DFT results

r2SCAN+rVV10 with HSE06 band edges predicts that the Fm3̄m Cs₂ZrCl₆(110)/F4̄3m InP(110) heterointerface has a valence offset (film less substrate) of -2.91 eV and a conduction offset (film less substrate) of 0.628 eV.
r2SCAN+rVV10 with HSE06 band edges predicts that the P3̄m1 CaZn₂P₂(0001)/F4̄3m GaP(111)B heterointerface has a valence offset (film less substrate) of 0.679 eV and a conduction offset (film less substrate) of -0.0367 eV.
r2SCAN+rVV10 with HSE06 band edges predicts that the Fddd SrN₆(011)/Pnma Sb₂Se₃(100) heterointerface has a valence offset (film less substrate) of -1.85 eV and a conduction offset (film less substrate) of 1.72 eV.
r2SCAN+rVV10 with HSE06 band edges predicts that I-42d CuBS2(110) on P42/mmc PtS(101) has a valence offset (film less substrate) of -0.39 eV and a conduction offset (film less substrate) of 0.78 eV.